| compound | space group | case | measured | method | result |
|---|---|---|---|---|---|
| NaMnB2O5 | C2/c | - | - | r2SCAN+U | maximum local magnetic moment 3.33 Bohr magnetons; net magnetization 0.49 T; lowest energy among non-FM spin configurations, referenced to FM 1 meV per magnetic atom |
| L12 MnPt3 | Pm-3m | at 6 GPa | MnPt3 (Cu3Au type, Pm-3m) at ambient pressure: ordered moment 3.6 μB (for Mn, 77 K, atomically ordered) | LDA | DOS within ~0.2 eV of E_F 0.900 states/eV per atom; mean Fermi velocity ⟨v_F⟩ 3.800 10⁵ m/s; spin polarization near E_F 40.56 %; maximum spin magnetic moment on a single atom 3.399 Bohr magnetons |
| ordered Rb0.75Li0.25SbO3 | R3 | - | - | r²SCAN | volume 16.5 Å³ per atom |
| ordered Cd0.5Hg0.5Te | R3m | - | - | PBEsol | density 6.854 g cm⁻³; average nearest-neighbor distance 2.815 Å; a 4.603 Å; lattice constant c 22.50 Å; average distance from the Hg site to its 4 nearest neighbors 2.820 Å |